Calculated properties

Ag2F8La in I422 by r2SCAN -> energy above hull 75 meV/atom, cohesive energy 3.88 eV/atom, density 4.77 g/cm³
Li2PuCl6 in P42/mnm by r2SCAN -> energy above hull 1 meV/atom, cohesive energy 3.65 eV/atom, density 3.59 g/cm³, formation energy with spin-orbit coupling -2.095 eV/atom
Ba2Y2O5 in C2/m by r2SCAN -> energy above hull 56 meV/atom, cohesive energy 6.29 eV/atom, density 5.66 g/cm³
Ba2Li3N4Ta in C2/c by r2SCAN -> energy above hull 0.0 meV/atom, cohesive energy 4.62 eV/atom, density 5.73 g/cm³, formation energy with spin-orbit coupling -1.033 eV/atom